Task: estimate the r²SCAN result for Ca2Ir2Zn3 (C2/m).
Answer: C46 0.2 GPa